Simulation summary

compound & symmetry & method & result \\
\hline
C$_{2}$H$_{6}$MnO$_{6}$P$_{2}$ & No. 2 & r²SCAN+rVV10 & mean Bader basin volume (Mn) 10.3 Å³; mean Bader basin volume (H) 4.5 Å³; mean Bader basin volume (C) 10.3 Å³; mean Bader basin volume (P) 3.4 Å³; mean Bader basin volume (O) 15.8 Å³ \\
CuHfZnZr & No. 99 & r2SCAN meta-GGA & mean Bader basin volume (Hf) 15.7 Å³; mean Bader basin volume (Zr) 16.6 Å³; mean Bader basin volume (Cu) 18.5 Å³; mean Bader basin volume (Zn) 19.4 Å³ \\
FeSc$_{4}$Te & No. 15 & r2SCAN meta-GGA & mean Bader basin volume (Sc) 16.1 Å³; mean Bader basin volume (Fe) 28.6 Å³; mean Bader basin volume (Te) 39.1 Å³ \\
NbWRhIr & I-4m2 & r2SCAN meta-GGA & mean Bader basin volume (Nb) 12.2 Å³; mean Bader basin volume (W) 14.6 Å³; mean Bader basin volume (Rh) 15.7 Å³; mean Bader basin volume (Ir) 18.4 Å³ \\
C$_{10}$H$_{12}$MoO$_{2}$S$_{4}$ & No. 2 & r²SCAN+rVV10 & mean Bader basin volume (Mo) 13.7 Å³; mean Bader basin volume (H) 6.6 Å³; mean Bader basin volume (C) 10.1 Å³; mean Bader basin volume (O) 20.0 Å³; mean Bader basin volume (S) 27.5 Å³ \\
β-LaS$_{3}$Yb & - & r2SCAN meta-GGA & mean Bader basin volume (La) 20.7 Å³; mean Bader basin volume (Yb) 14.3 Å³; mean Bader basin volume (S) 28.2 Å³ \\
Li$_{4}$O$_{6}$PbPd & No. 5 & r2SCAN meta-GGA & mean Bader basin volume (Li) 3.1 Å³; mean Bader basin volume (Pb) 13.5 Å³; mean Bader basin volume (Pd) 10.6 Å³; mean Bader basin volume (O) 14.0 Å³ \\
LaS$_{6}$Sm$_{2}$Tl$_{3}$ & No. 12 & r²SCAN+rVV10 & mean Bader basin volume (Tl) 30.5 Å³; mean Bader basin volume (La) 21.1 Å³; mean Bader basin volume (Sm) 17.9 Å³; mean Bader basin volume (S) 30.3 Å³ \\